r2SCAN+D3(BJ) run on covellite CuS finished: cell volume V (12 atoms) = 197.2 Å³
r2SCAN run on S₃SeSi₈Zr₁₂ (Pmm2) finished: unit cell volume = 430.8 Å³, number of formula units Z = 1
PET-MAD-S 1.6 (machine-learned potential) run on Pd3Zn (P63/mmc) finished: unit cell volume = 115.9 Å³, number of atoms in the cell = 8, volume per atom = 14.49 Å³
PBEsol run on S₂Se₂SiSn (P1) finished: volume of the unit cell = 317.4 Å³, number of atoms in the cell = 12
r2SCAN+rVV10 run on BLuN₂ (I-42d) finished: conventional cell volume = 147.5 Å³, number of atoms in the cell = 16, volume per atom = 9.220 Å³
r2SCAN run on Ba₃CaIr₄Ta₄ (I4mm) finished: cell volume = 642.6 Å³, number of formula units Z = 2, volume per atom = 26.77 Å³
r2SCAN run on Hf₉PtRe₃Si (P6₃/mmc) finished: unit cell volume = 542.6 Å³, number of atoms in the cell = 28
r2SCAN+U run on FeMg₂O₁₁V₃ (P-1) finished: volume of the unit cell (Z = 2) = 411.7 Å³
SevenNet-0 (machine-learned potential) run on Ga₃O₆Sc (R3) finished: unit cell volume (hexagonal axes) = 315.8 Å³, number of atoms in the cell = 30
r2SCAN+rVV10 run on Ba3MoO3N2 (Fmm2) finished: unit cell volume = 1302 Å³, number of formula units Z = 8
HISS run on RhCo3Ni2Cu6 (I4/mmm) (remark: doubtful) finished: unit-cell volume = 298.5 Å³, number of formula units Z = 2, volume per atom = 12.44 Å³
PBEsol run on CHf₂NTi₂ (Cmmm) finished: cell volume (Z = 2) = 167.5 Å³
HSE06 run on Ba₆Ga₂O (P2₁/c) finished: unit cell volume (18 atoms) = 709.9 Å³
r2SCAN run on MgPtY (P-62m) finished: cell volume V (9 atoms) = 191.1 Å³
r2SCAN run on B₂Nb₂Ru (Immm) finished: unit cell volume = 119.3 Å³, number of atoms in the cell = 10
LDA+U run on YLuVAsO8 (I-4m2) finished: volume of the unit cell (Z = 2) = 302.5 Å³
r2SCAN+D4 run on monoclinic As₂Se₃ finished: unit-cell volume (Z = 4) = 562.6 Å³
PBE run on LaO₃Y (P3m1) finished: cell volume = 76.10 Å³, number of formula units Z = 1, volume per atom = 15.22 Å³
r2SCAN run on Ag₆BiLi₁₁NaSb₅ (Pmm2) finished: unit cell volume = 449.5 Å³, number of formula units Z = 1, volume per atom = 18.73 Å³
PET-MAD-S 1.6 (machine-learned potential) run on α-O₇V₂Zn₂ finished: unit cell volume = 578.2 Å³, number of atoms in the cell = 44
r2SCAN run on B₂C₂Ta₂W (P-6m2) finished: volume of the conventional unit cell (Z = 1) = 70.98 Å³
r2SCAN run on Br₄NaNd (P-1) finished: cell volume (12 atoms) = 378.6 Å³, volume per atom = 31.55 Å³
r2SCAN+rVV10 run on Al₂SbTe (P-3m1) finished: conventional cell volume (8 atoms) = 244.2 Å³, volume per atom = 30.53 Å³
PBEsol run on C₂K₂MgO₆ (R-3m) finished: unit cell volume (hexagonal axes, 33 atoms) = 395.0 Å³
r2SCAN run on AlCu₂SiY (I4mm) finished: unit cell volume (Z = 2) = 163.9 Å³
r2SCAN+rVV10 run on CdSe₂Tl₂ (Ibam) finished: cell volume V = 606.2 Å³, number of formula units Z = 4
HSE06 run on B₂HfMo (Amm2) finished: volume of the unit cell (Z = 2) = 90.65 Å³, volume per atom = 11.33 Å³
LDA run on O₄TiZr (P2₁) finished: unit cell volume (12 atoms) = 123.0 Å³
LDA run on face-centered cubic Ti finished: unit cell volume = 64.19 Å³, number of atoms in the cell = 4, volume per atom = 16.05 Å³
r2SCAN run on Pt₂SiSnSr (P4/nmm) finished: volume of the unit cell = 204.6 Å³, number of atoms in the cell = 10, volume per atom = 20.46 Å³
r2SCAN run on CuNi₂Zn₄ (I4/mmm) finished: unit-cell volume = 170.9 Å³, number of formula units Z = 2
r2SCAN run on Mn₃Se₄Tl₂ (Ibam) finished: unit-cell volume (36 atoms) = 968.4 Å³